Computed values

[PBEsol+DMFT] Rh2PdZn3 in P4/mmm, +1% biaxial strain in the (100) plane, other dimensions held: Sommerfeld coefficient γ = 5.958 mJ/(mol K²)
[PBEsol+DMFT] YRh2GaSn in P4/nmm: Sommerfeld coefficient γ = 7.570 mJ/(mol K²)
[PBEsol+DMFT] AlNi4Y in Cmmm, orthorhombic: Sommerfeld coefficient γ = 8.844 mJ/(mol K²) [expt.: AlNi4Y (Haucke compound, P6/mmm): Sommerfeld coefficient 11.82 mJ/(mol K²) (polycrystal, low-temperature calorimetry)]
[PBEsol+DMFT] A15 Nb3Si, +2.4% equibiaxial strain in (111): Sommerfeld coefficient γ = 13.960 mJ/(mol K²) [expt.: unstrained Nb3Si (A15, Pm-3n): Sommerfeld coefficient 24 mJ/(mol K²)]
[PBEsol+DMFT] NbS in P-6m2: Sommerfeld coefficient γ = 3.680 mJ/(mol K²)
[PBEsol+DMFT] NbCo2Te3 in P21/m, sheet, 2 layers: Sommerfeld coefficient γ = 34.248 mJ/(mol K²)
[PBEsol+DMFT] Ni5S in P-1, triclinic, lattice fixed to that of Pd5S (remark: doubtful: the cells may differ in a second way, such as a distortion that only some of them made, so their differences needn't come from the stated change): Sommerfeld coefficient γ = 89.10 mJ/(mol K²)
[PBEsol+DMFT] YCo2P2 in I4/mmm: Sommerfeld coefficient γ = 29.625 mJ/(mol K²)
[PBEsol+DMFT] infinite-layer CuCaO2, +2% equibiaxial strain in (100): Sommerfeld coefficient γ = 3.872 mJ/(mol K²)
[PBEsol+DMFT] Nb4HfCN4 in R3m, rhombohedral: Sommerfeld coefficient γ = 9.75 mJ/(mol K²)
[PBEsol+DMFT] Pd4PtCo4 in I4/mmm, tetragonal, lattice fixed to that of Co4PtNi4: Sommerfeld coefficient γ = 132.03 mJ/(mol K²)
[PBEsol+DMFT] In3Au3Co3Cu in P3m1, trigonal: Sommerfeld coefficient γ = 41.62 mJ/(mol K²)
[PBEsol+DMFT] AgRu4Ir in P3m1, trigonal, lattice fixed to that of IrCo4Ag: Sommerfeld coefficient γ = 11.856 mJ/(mol K²)
[PBEsol+DMFT] RhFeZr2 in P4/mmm, tetragonal: Sommerfeld coefficient γ = 18.612 mJ/(mol K²)
[PBEsol+DMFT] Fe6Mn in C2/m, monoclinic (remark: not the ground state): Sommerfeld coefficient γ = 52.878 mJ/(mol K²)
[PBEsol+DMFT] karelianite (V2O3), -1.2% equibiaxial strain in (10-10): Sommerfeld coefficient γ = 75.90 mJ/(mol K²)